Simulation summary

Zr2Pt2GaSb (I-42d), at 600 kelvin | r2SCAN | lattice heat conductivity: 5.9 W/(m·K) | kL (no isotope scattering): 6.0 W/(m·K) | lattice thermal conductivity including grain-boundary scattering (100 nm grains): 4.0 W/(m·K) | lattice thermal diffusivity: 3.0 mm²/s | CV/V: 1.97 MJ/(m³ K) | heat-capacity-weighted mean anharmonic linewidth relative to frequency (%): 0.93
FeAu3O6 (C2/m), at 600 kelvin | r2SCAN+U | lattice thermal conductivity along the a axis: 7.8 W/(m·K) | κph ∥ b: 8.9 W/(m·K) | lattice thermal conductivity along the c axis: 6.2 W/(m·K)
Cu3CdTi4O12 (Im-3), at 300 kelvin | r2SCAN | lattice heat conductivity: 3.7 W/(m·K) | kL (no isotope scattering): 4.0 W/(m·K) | lattice thermal conductivity including grain-boundary scattering (100 nm grains): 3.6 W/(m·K) | lattice thermal diffusivity: 1.2 mm²/s | CV/V: 3.21 MJ/(m³ K) | heat-capacity-weighted mean anharmonic linewidth relative to frequency (%): 4.1
RuP3 (P-1), at 300 kelvin | r2SCAN | lattice thermal conductivity along the a axis: 35 W/(m·K) | κph ∥ b: 33 W/(m·K) | lattice thermal conductivity along the c axis: 30 W/(m·K)
Ba2PO3N (Pnma), at 300 K | r2SCAN | lattice thermal conductivity along the a axis: 1.3 W/(m·K) | κph ∥ b: 1.4 W/(m·K) | lattice thermal conductivity along the c axis: 1.1 W/(m·K)
Rb2Co3S4 (Ibam), at 300 K | r2SCAN | lattice heat conductivity: 2.0 W/(m·K) | kL (no isotope scattering): 2.1 W/(m·K) | lattice thermal conductivity including grain-boundary scattering (100 nm grains): 1.6 W/(m·K) | lattice thermal diffusivity: 1.2 mm²/s | CV/V: 1.69 MJ/(m³ K) | heat-capacity-weighted mean anharmonic linewidth relative to frequency (%): 1.7
Tm(OH)2Cl (Pnma), at 300 kelvin | r2SCAN+rVV10 | lattice heat conductivity: 5.6 W/(m·K) | kL (no isotope scattering): 5.6 W/(m·K) | lattice thermal conductivity including grain-boundary scattering (100 nm grains): 4.0 W/(m·K) | lattice thermal diffusivity: 2.3 mm²/s | CV/V: 2.43 MJ/(m³ K)
double perovskite Sr2CuWO6, at 300 kelvin | r2SCAN | lattice heat conductivity: 2.6 W/(m·K) | kL (no isotope scattering): 2.6 W/(m·K) | lattice thermal conductivity including grain-boundary scattering (100 nm grains): 2.2 W/(m·K) | lattice thermal diffusivity: 0.97 mm²/s | CV/V: 2.69 MJ/(m³ K) | heat-capacity-weighted mean anharmonic linewidth relative to frequency (%): 4.2
Gd3Cu3Sb4 (I-43d), at 600 kelvin | r2SCAN | lattice heat conductivity: 1.2 W/(m·K) | kL (no isotope scattering): 1.2 W/(m·K) | lattice thermal conductivity including grain-boundary scattering (100 nm grains): 0.98 W/(m·K) | lattice thermal diffusivity: 0.66 mm²/s | CV/V: 1.85 MJ/(m³ K) | heat-capacity-weighted mean anharmonic linewidth relative to frequency (%): 2.8
CaAgTaS4 (Cmcm), at 300 kelvin | r2SCAN+rVV10 | lattice heat conductivity: 0.95 W/(m·K) | kL (no isotope scattering): 0.95 W/(m·K) | lattice thermal conductivity including grain-boundary scattering (100 nm grains): 0.85 W/(m·K) | lattice thermal diffusivity: 0.63 mm²/s | CV/V: 1.52 MJ/(m³ K) | heat-capacity-weighted mean anharmonic linewidth relative to frequency (%): 6.4
NaTiF4 (Pbcn), at 300 kelvin | r2SCAN+U | lattice thermal conductivity along the a axis: 2.5 W/(m·K) | κph ∥ b: 3.1 W/(m·K) | lattice thermal conductivity along the c axis: 1.5 W/(m·K)
V2O3 (P-1), at 600 K | r2SCAN+U | lattice heat conductivity: 6.9 W/(m·K) | kL (no isotope scattering): 6.9 W/(m·K) | lattice thermal conductivity including grain-boundary scattering (100 nm grains): 5.4 W/(m·K) | lattice thermal diffusivity: 1.9 mm²/s | CV/V: 3.68 MJ/(m³ K) | heat-capacity-weighted mean anharmonic linewidth relative to frequency (%): 2.9
NaBa3TaO6 (R-3c), at 300 kelvin | r2SCAN | lattice heat conductivity: 3.5 W/(m·K) | kL (no isotope scattering): 3.5 W/(m·K) | lattice thermal conductivity including grain-boundary scattering (100 nm grains): 2.5 W/(m·K) | lattice thermal diffusivity: 1.6 mm²/s | CV/V: 2.13 MJ/(m³ K) | heat-capacity-weighted mean anharmonic linewidth relative to frequency (%): 2.7
CsSb(PO4)2 (P-3), at 300 kelvin | r2SCAN | lattice heat conductivity: 2.3 W/(m·K) | kL (no isotope scattering): 2.3 W/(m·K) | lattice thermal conductivity including grain-boundary scattering (100 nm grains): 1.9 W/(m·K) | lattice thermal diffusivity: 1.3 mm²/s | CV/V: 1.76 MJ/(m³ K) | heat-capacity-weighted mean anharmonic linewidth relative to frequency (%): 2.2
ordered TlTe0.5S1.5 (Pnma), at 300 kelvin | r2SCAN+rVV10 | lattice heat conductivity: 0.61 W/(m·K) | kL (no isotope scattering): 0.61 W/(m·K) | lattice thermal conductivity including grain-boundary scattering (100 nm grains): 0.52 W/(m·K) | lattice thermal diffusivity: 0.42 mm²/s | CV/V: 1.45 MJ/(m³ K) | heat-capacity-weighted mean anharmonic linewidth relative to frequency (%): 5.7
ordered Ba0.5Sr0.5AgP (P-3m1), at 600 kelvin | r2SCAN+rVV10 | lattice thermal conductivity along the a axis: 2.0 W/(m·K) | κph ∥ b: 2.0 W/(m·K) | lattice thermal conductivity along the c axis: 1.4 W/(m·K)